Calculated properties

Within DFT-r2SCAN, In₂Ag₄Au₃ (C2/m, no. 12) is found to have an elastic Debye temperature of 171.6 K.
Rh₅Sc₆Ge (Immm, no. 71) was studied in DFT-PBEsol, where its elastic Debye temperature equals 350.0 K.
Within DFT-HSE06, HfIn2Sn (I-4m2) is found to have an elastic Debye temperature of 221.7 K.
ordered Cs₀.₇₅K₀.₂₅HfTe₂ (R3m, no. 160) was studied in PET-OMat-S (machine-learned potential), where its elastic Debye temperature equals 164.2 K.
Within DFT-HSE06, SnAl₃Ru₄ (Pmmm, no. 47) is found to have an elastic Debye temperature of 505.0 K.
Within DFT-r2SCAN, Ga₂AlZnBa (Imm2, no. 44) is found to have an elastic Debye temperature of 303.4 K.
Within DFT-PBEsol, InCuPt₂ (I4/mmm, no. 139) is found to have an elastic Debye temperature of 270.9 K.
TiHf₂O (Cc, no. 9) (at the lattice parameters of Hf₂ZrO) was studied in DFT-r2SCAN, where its elastic Debye temperature equals 308.6 K.
MgLiKSe₂ (I4̄m2, no. 119) was studied in DFT-PBEsol, where its elastic Debye temperature equals 219.6 K.
Within vdW-DF3-opt1, CaCdTe₂ (P4/mmm, no. 123) is found to have an elastic Debye temperature of 209.4 K.
Li2PbGeTe3Se (Cm) was studied in MACE-MPA-0 (machine-learned potential), where its elastic Debye temperature equals 131.2 K.
NiIrMo (P2₁/m, no. 11) was studied in DFT-HSE06, where its elastic Debye temperature equals 402.5 K.